{"compound": "monoclinic intermetallic La4PtAu", "space_group": "P2_1/m, #11", "method": "r²SCAN", "net moment [μB/formula unit]": 0.00}